DFT results

Calculations on Cu2ZnGeS4 (#121) (at the lattice parameters of Cu2ZnGeSe4) with DFT (PBEsol) yield a mean distance to the nearest neighbour of 2.385 Å and a mean distance from the S site to its 4 nearest neighbours of 2.407 Å.
Calculations on BN (#42) (+3% biaxial strain in (010), no Poisson relaxation) with rev-vdW-DF2 yield a mean distance to the nearest neighbour of 1.493 Å, a shortest distance from B to its first shell of neighbours of 1.493 Å and a longest distance from B to its first shell of neighbours of 1.494 Å.
Calculations on the indium aluminum arsenide InAl2As3 (#44) (at the lattice parameters of GaAl2As3) with DFT (PBEsol) yield a mean distance to the nearest neighbour of 2.426 Å and a mean distance from the In site to its 4 nearest neighbours of 2.567 Å.
With DFT (PBEsol), we obtain for zinc-blende Si0.5Ge0.5 (#216) (-1.5% biaxial strain in (001), no Poisson relaxation) a mean distance to the nearest neighbour of 2.374 Å, a shortest distance from Ge to its first shell of neighbours of 2.374 Å and a longest distance from Ge to its first shell of neighbours of 2.374 Å.
Calculations on the barium selenide BaSe (#225) (at the lattice parameters of BaS) with DFT (PBEsol) yield a mean distance to the nearest neighbour of 3.166 Å and a mean distance from the Se site to its 6 nearest neighbours of 3.166 Å.
Calculations on ScGaPAs (R3m) (on the lattice of InGaPAs) with DFT (PBEsol) yield a mean distance to the nearest neighbour of 2.429 Å and a mean distance from the Sc site to its 4 nearest neighbours of 2.541 Å.
With DFT (PBEsol), we obtain for the yttrium sulfide YS (#225) (at the lattice parameters of YSe) a mean distance to the nearest neighbour of 2.845 Å and a mean distance from the S site to its 6 nearest neighbours of 2.845 Å.
With DFT (PBE), we obtain for the (11-20) facet of hafnium niobium carbide HfNbC2 (#166) (6.4-Å-thick slab) a mean distance to the nearest neighbour of 2.115 Å, a distance between the film's outermost nuclei of 4.744 Å and a shortest distance between two atoms of 2.054 Å.
Calculations on the (10-10) facet of Ti2NbAl3 intermetallic (#164) (15.6-Å-thick slab) with DFT (PBEsol) yield a mean distance to the nearest neighbour of 2.656 Å, a distance between the film's outermost nuclei of 14.51 Å and a shortest distance between two atoms of 2.598 Å.
With DFT (PBEsol), we obtain for the calcium copper silicide CaCu2Si2 (#139) (at the lattice parameters of SrCu2Si2) a mean distance to the nearest neighbour of 2.566 Å and a mean distance from the Ca site to its 16 nearest neighbours of 3.191 Å.
With DFT (PBEsol), we obtain for α-MoB2 (at the lattice parameters of NbB2) a mean distance to the nearest neighbour of 2.001 Å and a mean distance from the Mo site to its 12 nearest neighbours of 2.429 Å.
Calculations on a thin film exposing the (311) face of Pd (approximately 10 Å thick, with Fe on the outermost Pd sites) with DFT (PBEsol) yield a mean distance to the nearest neighbour of 2.587 Å, a height between the outermost atoms of 8.771 Å and a distance from a replaced site to the nearest atom of the rest of the film of 2.491 Å.
Calculations on the (11-20) facet of ZnGeN2 (#160) (4.8-Å-thick slab) with DFT (PBEsol) yield a mean distance to the nearest neighbour of 1.825 Å, a distance between the film's outermost nuclei of 3.595 Å and a shortest distance between two atoms of 1.746 Å.
With DFT (PBEsol), we obtain for Al3PSb2 (#119) (+3.38% [001]/[100] shear strain) a mean distance to the nearest neighbour of 2.528 Å, a shortest distance from Sb to its first shell of neighbours of 2.620 Å and a longest distance from Sb to its first shell of neighbours of 2.651 Å.
Calculations on the (010) facet of pyrite PdSe2 (9.4-Å-thick slab) with DFT (PBEsol) yield a mean distance to the nearest neighbour of 2.451 Å, a distance between the film's outermost nuclei of 7.707 Å and a shortest distance between two atoms of 2.387 Å.
Calculations on SrC2 (I4/mmm) (on the lattice of CaC2) with r2SCAN meta-GGA yield a mean distance to the nearest neighbour of 1.689 Å and a mean distance from the Sr site to its 10 nearest neighbours of 2.763 Å.
Calculations on the (100) facet of lanthanum antimonide La2Sb (#139) (7.0-Å-thick slab) with DFT (PBE) yield a mean distance to the nearest neighbour of 3.310 Å, a distance between the film's outermost nuclei of 5.870 Å and a shortest distance between two atoms of 3.265 Å.
With DFT (PBEsol), we obtain for the (11-20) surface of Y2ScInN4 (R3m) (6.7 Å film) a mean distance to the nearest neighbour of 2.157 Å, a distance between the film's outermost nuclei of 5.069 Å and a shortest distance between two atoms of 2.053 Å.
With r2SCAN meta-GGA, we obtain for Cs2GeF6 (#225) (at the lattice parameters of Cs2SiF6) a mean distance to the nearest neighbour of 2.113 Å and a mean distance from the Ge site to its 6 nearest neighbours of 1.813 Å.
Calculations on AgCuTi2 intermetallic (#156) (at the lattice parameters of AgCuAl2) with r2SCAN meta-GGA yield a mean distance to the nearest neighbour of 2.646 Å and a mean distance from the Ti site to its 12 nearest neighbours of 2.783 Å.
Calculations on AgCu2Al (P-6m2) (on the lattice of AgCu2Sn) with r2SCAN meta-GGA yield a mean distance to the nearest neighbour of 2.508 Å and a mean distance from the Al site to its 6 nearest neighbours of 2.651 Å.
With DFT (PBEsol), we obtain for HfWN (P3m1) (on the lattice of HfWC) a mean distance to the nearest neighbour of 2.167 Å and a mean distance from the N site to its 6 nearest neighbours of 2.181 Å.
Calculations on the (001) facet of sodium antimonide NaSb (#14) (16.7-Å-thick slab) with DFT (PBE) yield a mean distance to the nearest neighbour of 3.064 Å, a distance between the film's outermost nuclei of 15.24 Å and a shortest distance between two atoms of 2.893 Å.
Calculations on the (100) facet of MoOS (#65) (13.8-Å-thick slab) with DFT (PBE) yield a mean distance to the nearest neighbour of 2.083 Å, a distance between the film's outermost nuclei of 13.15 Å and a shortest distance between two atoms of 1.836 Å.
Calculations on the (11-20) facet of Ti2CN (#166) (4.5-Å-thick slab) with DFT (PBEsol) yield a mean distance to the nearest neighbour of 2.069 Å, a distance between the film's outermost nuclei of 3.136 Å and a shortest distance between two atoms of 2.029 Å.
With r2SCAN meta-GGA, we obtain for lonsdaleite Si (uniaxial ε_[11-20] = +1.5%, ε⊥ = 0) a mean distance to the nearest neighbour of 2.357 Å, a shortest distance from Si to its first shell of neighbours of 2.357 Å and a longest distance from Si to its first shell of neighbours of 2.375 Å.
Calculations on hexagonal Li3P (#194) (biaxially strained by -1% in the (0001) plane) with DFT (PBEsol) (remark: doubtful) yield a mean distance to the nearest neighbour of 2.443 Å and a longest distance from P to its first shell of neighbours of 2.704 Å.
Calculations on the (110) facet of CuAl intermetallic (#123) (8.2-Å-thick slab) with DFT (PBE) yield a mean distance to the nearest neighbour of 2.594 Å, a distance between the film's outermost nuclei of 6.175 Å and a shortest distance between two atoms of 2.559 Å.
With DFT (PBEsol), we obtain for ordered In0.5Al0.5N (#166) (at the lattice parameters of ScAlN2) a mean distance to the nearest neighbour of 2.094 Å and a mean distance from the In site to its 6 nearest neighbours of 2.232 Å.
Calculations on the (110) facet of MnNi4 intermetallic (#139) (6.9-Å-thick slab) with DFT (PBEsol) (remark: doubtful) yield a mean distance to the nearest neighbour of 2.336 Å, a distance between the film's outermost nuclei of 5.087 Å and a shortest distance between two atoms of 2.212 Å.
With DFT (PBEsol), we obtain for HfSiC2 (#8) (at the lattice parameters of TiSiC2) a mean distance to the nearest neighbour of 1.903 Å and a mean distance from the Hf site to its 4 nearest neighbours of 2.070 Å.
Calculations on D022 TiAl3 (#139) (uniaxial ε_[110] = +2%, ε⊥ = 0) with DFT (PBEsol) yield a mean distance to the nearest neighbour of 2.699 Å, a shortest distance from Al to its first shell of neighbours of 2.699 Å and a longest distance from Al to its first shell of neighbours of 2.878 Å.